Formula  Space group  Functional  Remark  Result
tetragonal Sn₃GeSi₂  No. 119  SCAN  -  unit cell volume 332.8 Å³; number of atoms in the cell 12
tetragonal CaVN₂ (calcium vanadium nitride)  No. 129  DFT (r2SCAN)  -  unit cell volume 102.7 Å³; number of atoms in the cell 8; volume per atom 12.84 Å³
cubic PaSi₃ (protactinium silicide)  No. 221  DFT (r2SCAN)  -  unit cell volume 69.04 Å³; number of atoms in the cell 4
orthorhombic KCuTiS₃ (potassium copper titanium sulfide)  No. 63  DFT (r2SCAN)  -  unit cell volume 482.2 Å³; number of atoms in the cell 24
tetragonal Ag₄SnSb (silver tin antimonide)  No. 123  DFT (r2SCAN)  -  unit cell volume 122.3 Å³; number of atoms in the cell 6
monoclinic Lu₄O₅ (lutetium oxide)  No. 12  r²SCAN+rVV10  -  unit cell volume 523.8 Å³; number of atoms in the cell 36; volume per atom 14.55 Å³
hexagonal TaFeSb (tantalum iron antimonide)  No. 186  SevenNet-0 (machine-learned potential)  -  unit cell volume (Z = 2) 102.8 Å³
orthorhombic Al₃NbO₄(PO₄)₂  No. 20  DFT (r2SCAN)  -  unit cell volume (72 atoms) 1233 Å³
tetragonal Zr-Al-In compound Zr₈AlIn  No. 83  r²SCAN-L  -  unit cell volume 222.7 Å³; number of formula units Z 1
HfZrIr2Co2Tl2  P-4m2  DFT (r2SCAN)  -  unit cell volume 134.9 Å³; number of formula units Z 1
orthorhombic Hf-Zr-Al compound Hf₂Zr₃Al  No. 38  PET-OMAD-S (machine-learned potential)  -  unit cell volume 252.1 Å³; number of atoms in the cell 12
tetragonal Y-Sc-Cu compound YScCu  No. 107  OFR2  -  unit cell volume (Z = 2) 131.5 Å³; volume per atom 21.92 Å³
orthorhombic InAl₄Sb₅ (indium aluminum antimonide)  No. 44  HSEsol  -  unit cell volume 593.8 Å³; number of atoms in the cell 20
B2 IrAl  No. 221  DFT (r2SCAN)  -  unit cell volume 26.84 Å³; number of formula units Z 1
trigonal MgBr₂ (magnesium bromide)  No. 162  DFT (r2SCAN)  -  unit cell volume (Z = 3) 233.1 Å³
triclinic MgMn₂MoO₆ (magnesium manganese molybdenum oxide)  No. 1  r²SCAN+U  -  unit cell volume (Z = 1) 109.7 Å³
ZnGeN2  P21/c  DFT (PBEsol)  -  unit cell volume (16 atoms) 191.0 Å³
monoclinic Na₃GdI₆ (sodium gadolinium iodide)  No. 12  DFT (PBE)  -  unit cell volume (Z = 2) 828.8 Å³; volume per atom 41.44 Å³
K2AgF6  C2/m  DFT (r2SCAN)  -  unit cell volume 267.7 Å³; number of formula units Z 2; volume per atom 14.87 Å³
cubic Cd-Al compound Cd₇Al  No. 225  hybrid DFT (HSE06)  -  unit cell volume (Z = 4) 694.5 Å³
C4H11NO3S  P21/c  r²SCAN+rVV10  -  unit cell volume 660.8 Å³; number of atoms in the cell 80; volume per atom 8.260 Å³
orthorhombic Hf-Ti-In compound Hf₃Ti₂In₃  No. 71  hybrid DFT (HSE06)  -  unit cell volume 327.5 Å³; number of formula units Z 2
ClF3  Cmc21  DFT (LDA)  -  unit cell volume 206.0 Å³; number of atoms in the cell 16; volume per atom 12.88 Å³
Ti2CuAg  P4/mmm  PET-OMAD-S (machine-learned potential)  -  unit cell volume (4 atoms) 59.79 Å³; volume per atom 14.95 Å³
rhombohedral MgHgSe₂ (magnesium mercury selenide)  No. 166  DFT (r2SCAN)  -  unit cell volume (hexagonal axes) 338.0 Å³; number of formula units Z 3; volume per atom 28.17 Å³
Bi4Te4SeS  P2/m  rVV10  -  unit cell volume 334.3 Å³; number of atoms in the cell 10
orthorhombic Hg₂CdTe₂S  No. 36  r²SCAN+rVV10  -  unit cell volume (Z = 4) 749.8 Å³; volume per atom 31.24 Å³
hexagonal Y₂MnCrO₆ (yttrium manganese chromium oxide)  No. 187  MACE-MPA-0 (machine-learned potential)  -  unit cell volume 129.7 Å³; number of formula units Z 1
KAl7Si2F30  C2/c  DFT (r2SCAN)  -  unit cell volume 1763 Å³; number of formula units Z 4
NiAs-type AlAs  P63/mmc  GFN1-xTB (tight binding)  doubtful: it relaxed to a cell whose proportions differ from the given one's by over 8%  unit cell volume 66.94 Å³; number of atoms in the cell 4
tetragonal Ti-Ir-Rh-Al compound TiIrRhAl₆  No. 99  DFT (r2SCAN)  -  unit cell volume 158.3 Å³; number of formula units Z 1
hexagonal Pb₂CuS₃ (lead copper sulfide)  No. 174  PET-OMat-S (machine-learned potential)  -  unit cell volume 174.8 Å³; number of formula units Z 1